Simulation summary

TlTaO$_{3}$ (space group P$\bar{3}$1c); r2SCAN+rVV10 shifted to the HSE06 gap; lowest photon energy with direct absorption coefficient α$_{dir}$ ≥ 1 μm⁻¹: 4.08 eV; calculated excess of the optical onset over the energy gap: 1.20 eV; lowest photon energy with direct absorption coefficient α$_{dir}$ ≥ 10 μm⁻¹: 4.34 eV; absorption coefficient at 589 nm from direct transitions: 0.00 per μm; ideal solar cell efficiency for a 0.5 μm thick absorber with direct absorption only: 0.0 %
TlIBr (space group I4/mmm); r2SCAN+rVV10; cohesive energy: 2.39 eV atom⁻¹; theoretical density: 5.96 g/cm³; heat of formation with spin-orbit effects included: -0.564 eV atom⁻¹
BiGaS$_{3}$ (space group Ama2); r2SCAN and r2SCAN+rVV10 (remark: signs depend on the cell's orientation); ionic contribution to the clamped EO tensor element r$_{23}$: -1.84 pm/V; ionic contribution to the clamped EO tensor element r$_{42}$: -1.15 pm/V; ionic contribution to the clamped EO tensor element r$_{51}$: 2.41 pm/V; ionic contribution to the clamped EO tensor element r$_{33}$: -1.19 pm/V; ionic contribution to the clamped EO tensor element r$_{13}$: 0.62 pm/V
Li$_{6}$H$_{4}$O (space group Cmcm); r2SCAN meta-GGA; average Li Bader charge: 0.87 e; average O Bader charge: -1.73 e; average H Bader charge: -0.87 e